Calculated properties

[DFT (r2SCAN)] HfZrO4 in Cmmm, No. 65, T/K = 300: κL along a = 15 W m-1 K-1, b-direction phonon thermal conductivity kph = 17 W m-1 K-1, c-axis phonon thermal conductivity kph = 28 W m-1 K-1
[DFT (PBEsol)] Pb3Mg2S5 in C2/m, No. 12: CBM effective mass = 0.24 m_0
[r2SCAN+rVV10] Rb2PbSnBi2 in P3m1: minimum tin–bismuth bond distance d_min = 3.01 angstrom, minimum lead–bismuth bond distance d_min = 3.05 angstrom, minimum rubidium–bismuth bond distance d_min = 3.67 angstrom
[DFT (r2SCAN)] BaLaMnH6 in F-43m: minimum manganese–hydrogen bond distance d_min = 1.69 angstrom, minimum barium–hydrogen bond distance d_min = 2.69 angstrom, minimum lanthanum–hydrogen bond distance d_min = 2.69 angstrom
[hybrid DFT (HSE06)] YCu7O12 in Im-3, (110) surface, ending in half a plane of O over 2 O and O, from the bulk band edges: surface ionization energy = 7.61 eV
[DFT (r2SCAN)] RaSnWO6 in P21/c: crystallographic density Dx = 7.85 g/cc, energy relative to competing phases = 53 meV/atom, E_coh = 5.76 eV/atom
[MS2] Li3N in P6/mmm: ΔHf = -0.40 eV/atom; vs experimental value: formation enthalpy -165 kJ/mol (298 K)
[DFT (r2SCAN)] MgIn4 in P4/mmm, No. 123: hyperbolic bandwidth = 0.00 eV, average imaginary part of the interband relative permittivity (800–2500 nm) = 92
[r2SCAN+rVV10] Cu2Sb2Se5 in C2/m: Vzz at the Cu nucleus = -5.14 ×10²¹ V/m², asymmetry parameter of the electric field gradient at Cu = 0.88, magnitude of the Cu quadrupole coupling constant = 27.3 MHz, highest Cu NQR frequency = 15.3 MHz, Vzz at the Sb nucleus = -16.1 ×10²¹ V/m², asymmetry parameter of the electric field gradient at Sb = 0.05
[r2SCAN+rVV10 with HSE06 band edges] SiGe(110) deposited on Cu2GeSe3(010): ΔEv (SiGe relative to Cu2GeSe3) = 0.08 eV, ΔEc (SiGe relative to Cu2GeSe3) = 0.61 eV
[DFT (r2SCAN)] (112) CaAg2ZrF8 surface in I-4, No. 82, 3 F termination above CaAg2ZrF, from the bulk band edges: surface EA = 3.98 eV
[r2SCAN+rVV10] CuAsTe2 in Pnma, No. 62: elastic stiffness constant C44 = 13.1 GPa, elastic stiffness constant C55 = 15.8 GPa, elastic stiffness constant C66 = 15.2 GPa
[DFT (r2SCAN)] ZrNi4 in C2/m, No. 12: zirconium 4d occupation number per atom = 3.1, occupied Zr 4d band centre relative to EF = -2.77 eV, nickel 3d occupation number per atom = 8.8, occupied Ni 3d band centre relative to EF = -2.07 eV
[PET-OMAD-S (machine-learned potential)] TaNb2RuN4 in Pmm2 (remark: without LO-TO splitting): highest phonon wavenumber at q = 0 (without LO–TO splitting) = 627 cm^-1
[r2SCAN + spin-orbit coupling] CaTa2O6 in C2/m, No. 12, hole carriers: Seebeck coefficient α for a doping density of 1e+18/cm³ at 300 K = 638 μV K⁻¹, Seebeck coefficient α for a doping density of 1e+19/cm³ at 300 K = 441 μV K⁻¹, Seebeck coefficient α for a doping density of 1e+20/cm³ at 300 K = 252 μV K⁻¹, Seebeck coefficient α for a doping density of 1e+21/cm³ at 300 K = 117 μV K⁻¹
[r2SCAN with HSE06's shift] a-Si0.16Te0.84 (remark: a learned potential made the glass): refractive index n at λ = 1550 nm = 4.137
[r2SCAN+U] Sr2Cu2CoAlO7 in Ima2, No. 46: electron effective mass along [001] = 2.7 m_0, me* along b = 2.8 m_0
[DFT (r2SCAN)] Sc3Ru2Pt in P-3m1, No. 164: ΔHf = -0.90 eV/atom
[hybrid DFT (HSE06)] Y2Ag2TeSe3 in Cm, No. 8: theoretical energy gap = 1.51 eV
[DFT (r2SCAN)] LiLuSn in P63mc, No. 186: tin 5p occupation number per atom = 3.5, occupied Sn 5p band centre relative to EF = -2.03 eV
[DFT (r2SCAN)] CaIn2F8 in C2/m, No. 12, T/K = 300: cutoff frequency for 50% of the phonon heat transport in 100 nm grains = 55 cm^-1, cutoff frequency for 90% of the phonon heat transport in 100 nm grains = 223 cm^-1
[Boltzmann equation in the hybrid HSE06] Mo2SiO8 in P2/c, No. 13: relative coherence contribution to the lattice thermal conductivity at 300 K (HSE06) = 6.34 %, ratio of maximum to minimum directional lattice thermal conductivity at 300 K from the Boltzmann transport equation with HSE06 = 1.53, phonon thermal conductivity κph in the direction where it is lowest, from the Boltzmann equation with HSE06 at 300 K = 7.11 W m-1 K-1, HSE06 average phonon linewidth-to-frequency ratio at 300 K = 1.5 %, direction-averaged lattice thermal conductivity κ_lat at 300 K from the HSE06 phonon BTE = 8.38 W m-1 K-1
[DFT (r2SCAN)] BaZrV2O8 in P-3m1, No. 164: Vzz at the Ba nucleus = -15.2 ×10²¹ V/m², asymmetry parameter of the electric field gradient at Ba = 0.00, magnitude of the Ba quadrupole coupling constant = 86.7 MHz, highest Ba NQR frequency = 43.4 MHz, Vzz at the Zr nucleus = -7.49 ×10²¹ V/m², asymmetry parameter of the electric field gradient at Zr = 0.00
[r2SCAN+U+rVV10] CoFeBrCl4 in C2/m, No. 12: area-normalized exfoliation energy = 9.3 meV/Å^2, exfoliation energy = 45 meV/atom, ionisation energy of the monolayer = 7.26 eV, depth of the monolayer conduction band minimum below the vacuum level = 5.60 eV